Calculated properties

According to r²SCAN, Nd6Cu16Al7 (Fm-3m, no. 225) has a unit cell volume of 1951 Å³ and a number of atoms in the cell of 116.